DFT results

PtGaAl4 (space group I4_1/amd, no. 141) by DFT (r2SCAN) -> volume of the unit cell 421.9 Å³, number of atoms in the cell 24
BaMg(SeO3)2 (space group P2_1/c, no. 14) by r2SCAN+rVV10 -> volume of the unit cell (40 atoms) 634.4 Å³
NiSn17Se36 (space group P-3m1, no. 164) by r2SCAN+rVV10 -> volume of the unit cell 1401 Å³, number of formula units Z 1
PbC2SiO8 (space group P3m1, no. 156) by SevenNet-0 (machine-learned potential) -> volume of the unit cell 218.8 Å³, number of atoms in the cell 12, volume per atom 18.24 Å³
HgBe3S3Se (space group P3m1, no. 156) by AM05 -> volume of the unit cell (Z = 1) 139.1 Å³, volume per atom 17.39 Å³
GeSb2Te4 (space group R3m, no. 160) by DFT (LDA) -> volume of the unit cell (hexagonal axes) 630.9 Å³, number of atoms in the cell 21, volume per atom 30.04 Å³
Rb2CdPdCl6 (space group Fm-3m, no. 225) by r2SCAN+rVV10 -> volume of the unit cell (Z = 4) 1047 Å³, volume per atom 26.18 Å³
NiTe2O5 (space group Pnma, no. 62) by r2SCANh -> volume of the unit cell 913.3 Å³, number of atoms in the cell 64
ScNi6C2Te2 (space group Pm) by DFT (LDA) -> volume of the unit cell 151.4 Å³, number of atoms in the cell 11
L21 Co2MnAl by DFT (r2SCAN) -> volume of the unit cell 181.4 Å³, number of atoms in the cell 16
CoIn2 (space group Fddd) by hybrid DFT (HSE06) -> volume of the unit cell 859.6 Å³, number of formula units Z 16, volume per atom 17.91 Å³
MgNi2Al (space group P4/mmm, no. 123) by TM -> volume of the unit cell 50.39 Å³, number of atoms in the cell 4, volume per atom 12.60 Å³
CuAl (space group P2_13, no. 198) by DFT (r2SCAN) -> volume of the unit cell (Z = 4) 106.6 Å³, volume per atom 13.32 Å³
Sc4InGaN6 (space group P2/m, no. 10) by PET-OMat-S (machine-learned potential) -> volume of the unit cell 138.1 Å³, number of formula units Z 1, volume per atom 11.51 Å³
Rb3TeF (space group Pm-3m, no. 221) by PET-MAD-S 1.6+D3(BJ) (machine-learned potential) -> volume of the unit cell (Z = 1) 163.0 Å³, volume per atom 32.61 Å³
YFeRhSi2 (space group I-4m2) by r2SCAN+rVV10 -> volume of the unit cell (Z = 2) 154.4 Å³, volume per atom 15.44 Å³
KF (space group Fm-3m, no. 225) by DFT-PBE -> volume of the unit cell (8 atoms) 158.8 Å³
AgInSn (space group P4_2/mmc, no. 131) by hybrid DFT (HSE06) -> volume of the unit cell (Z = 2) 149.5 Å³
Sr2FeCoN4 (space group Cmc21) by DFT (r2SCAN) -> volume of the unit cell 445.7 Å³, number of formula units Z 4
CdAg3 (space group C2/m, no. 12) by DFT-PBEsol -> volume of the unit cell (8 atoms) 138.9 Å³, volume per atom 17.36 Å³
V2Fe3Si (space group I4_1/amd, no. 141) by DFT (r2SCAN) -> volume of the unit cell 287.3 Å³, number of atoms in the cell 24
Al4InP3Se3 (space group Pmm2, no. 25) by MACE-MPA-0 (machine-learned potential) -> volume of the unit cell 266.1 Å³, number of atoms in the cell 11
Ca3Pb2O7 (space group Cmc2_1, no. 36) by DFT (r2SCAN) -> volume of the unit cell 679.2 Å³, number of formula units Z 4, volume per atom 14.15 Å³
La2Pt3Ge5 (space group Cmc2_1, no. 36) by DFT (r2SCAN) -> volume of the unit cell (Z = 4) 784.4 Å³
C12H10Br2FeN2O6 (space group P2_1/c, no. 14) by r2SCAN+rVV10 -> volume of the unit cell 696.3 Å³, number of formula units Z 2, volume per atom 10.55 Å³
CsAu (space group Pnma) by r2SCAN+rVV10 -> volume of the unit cell 305.0 Å³, number of atoms in the cell 8, volume per atom 38.13 Å³
InSnBr3 (space group R-3) by r2SCAN+rVV10 -> volume of the unit cell (hexagonal axes) 1030 Å³, number of formula units Z 6
Mo3ReS8 (space group Imm2, no. 44) by DFT (LDA) -> volume of the unit cell 401.3 Å³, number of formula units Z 2
LiMg2AlS4 (space group I-4) by DFT (r2SCAN) -> volume of the unit cell 338.9 Å³, number of atoms in the cell 16
LaY2Se3 (space group Immm, no. 71) by r2SCAN+rVV10 -> volume of the unit cell 301.3 Å³, number of formula units Z 2
Bi2O3 (space group C2, no. 5) by DFT (r2SCAN) -> volume of the unit cell 1090 Å³, number of formula units Z 12, volume per atom 18.17 Å³
hexagonal Ni2Si by PW91 -> volume of the unit cell (Z = 2) 65.92 Å³, volume per atom 10.99 Å³